Y$_2$Ir$_{12}$Si$_7$ in P-3 by DFT (r2SCAN) => principal component of the electric field gradient at the yttrium site -2.17 ×10²¹ V/m², EFG asymmetry (Y) 0.00
CoH$_2$Br$_2$ in C2/m by r²SCAN+U+rVV10 => formation energy -0.40 eV/atom
Ru$_2$TiAl in P4/mmm by DFT (r2SCAN) => real part of the relative permittivity at 633 nm 17, imaginary part of the dielectric constant at a wavelength of 633 nm 18
NdSF in P4/nmm, S on F's site by DD-RSH-CAM (remark: 4f levels left out) => (−1/+1) thermodynamic transition level above the valence band edge 1.36 eV, (−1/+1) thermodynamic transition level below the conduction band edge 1.28 eV
SiGe4C in P3m1 by GFN1-xTB (tight binding) => lowest Γ-point phonon frequency excluding acoustic modes (imaginary reported as negative) 47.82 cm⁻¹
YAuO2 in R-3m by r²SCAN+D3(BJ)-ATM (remark: doubtful) => directionally averaged hole effective mass (harmonic mean) 0.573 mₑ
Hf3Al3C in Fd-3m by DFT (r2SCAN) => imaginary part of the interband dielectric function at 0.5 eV 85, imaginary part of the interband dielectric function at 0.75 eV 46, imaginary part of the interband dielectric function at 1 eV 33, imaginary part of the interband dielectric function at 1.25 eV 29, imaginary part of the interband dielectric function at 1.5 eV 21, imaginary part of the interband dielectric function at 2 eV 15
CsGeTaS$_5$ in P-1 by r²SCAN+rVV10 => formation energy -1.03 eV/atom
FrRbCu$_2$Po$_2$ in Cm by r²SCAN+rVV10 => volume per atom 35.7 A^3/atom
Sr$_2$Zn$_3$InGa$_4$ in P-4m2 by DFT (r2SCAN) => average partial charge on strontium by Bader partitioning 1.36 e, average partial charge on zinc by Bader partitioning -0.29 e, average partial charge on indium by Bader partitioning -0.10 e, average partial charge on gallium by Bader partitioning -0.44 e
BaIBr in Pnma by PBEsol, with HSE06's band energies => hole momentum relaxation time 5 fs, μ$_p$ along the axis of maximum hole mobility, from full matrix elements 11 cm² V⁻¹ s⁻¹, thermopower magnitude at a hole density of 10¹⁸ cm⁻³ from the same model 490 μV/K, HSE06 valence-band density-of-states mass 1.04 mₑ, n-type weighted mobility μ$_n$(m$_d$*/m$_0$)^(3/2) 9 cm² V⁻¹ s⁻¹, hole weighted mobility μ$_w$ (mobility × DOS mass^(3/2)) 8 cm² V⁻¹ s⁻¹
Fe5Ni7 in C2/m by DFT (r2SCAN) => mean Fe Bader volume 10.7 Å³, mean Ni Bader volume 11.4 Å³